crystal & space group & theory & ε$_{2}$ at 0.5 eV excluding the intraband (Drude) term & ε$_{2}$ at 0.75 eV excluding the intraband (Drude) term & ε$_{2}$ at 1 eV excluding the intraband (Drude) term & ε$_{2}$ at 1.25 eV excluding the intraband (Drude) term & ε$_{2}$ at 1.5 eV excluding the intraband (Drude) term & ε$_{2}$ at 2 eV excluding the intraband (Drude) term \\
\hline
Sr2AuGe3 & Fmmm & r²SCAN & 24 & 31 & 20 & 15 & 12 & 17 \\